* LaCoGa3 in I4mm: r²SCAN formation energy from the elements -0.50 eV per atom
* cadmium vanadium oxide (CdVO₃) in #62, T = 600 K: r2SCAN+U κL,a 1.5 W/mK, b-direction phonon thermal conductivity kph 2.9 W/mK, lattice thermal conductivity along the c axis 1.4 W/mK